DFT results

CoO2 [No. 58] by r2SCAN+U -> imaginary part of the interband dielectric function at 0.5 eV 10, imaginary part of the interband dielectric function at 0.75 eV 13, imaginary part of the interband dielectric function at 1 eV 13, imaginary part of the interband dielectric function at 1.25 eV 13, imaginary part of the interband dielectric function at 1.5 eV 11, imaginary part of the interband dielectric function at 2 eV 6.9
YCu3P2 [No. 12] by r²SCAN -> imaginary part of the interband dielectric function at 3 eV 14, imaginary part of the interband dielectric function at 5 eV 8.0